{"compound": "1T-SnSe₂", "space_group": "P3̄m1", "method": "r2SCAN+rVV10", "Vzz at the Sn nucleus [×10²¹ V/m²]": 0.112, "asymmetry parameter of the electric field gradient at Sn": 0.00, "Vzz at the Se nucleus [×10²¹ V/m²]": -7.52, "asymmetry parameter of the electric field gradient at Se": 0.00}
{"compound": "C₆H₄Cl₂CuN₂", "space_group": "P2₁/c", "method": "r2SCAN+rVV10", "Vzz at the Cu nucleus [×10²¹ V/m²]": -13.7, "asymmetry parameter of the electric field gradient at Cu": 0.20, "Cu quadrupolar coupling magnitude [MHz]": 72.7, "highest ν_NQR(Cu) [MHz]": 36.6}
{"compound": "Rb₂SrPbSb₂", "space_group": "Ibam", "method": "r2SCAN+rVV10", "Vzz at the Rb nucleus [×10²¹ V/m²]": -1.94, "asymmetry parameter of the electric field gradient at Rb": 0.76, "Rb quadrupolar coupling magnitude [MHz]": 6.27, "highest ν_NQR(Rb) [MHz]": 3.42, "Vzz at the Sr nucleus [×10²¹ V/m²]": 2.37, "asymmetry parameter of the electric field gradient at Sr": 0.39}
{"compound": "URhSi", "space_group": "Pnma", "method": "r2SCAN", "Vzz at the Rh nucleus [×10²¹ V/m²]": -3.26, "asymmetry parameter of the electric field gradient at Rh": 0.30, "Vzz at the Si nucleus [×10²¹ V/m²]": 1.59, "asymmetry parameter of the electric field gradient at Si": 0.80}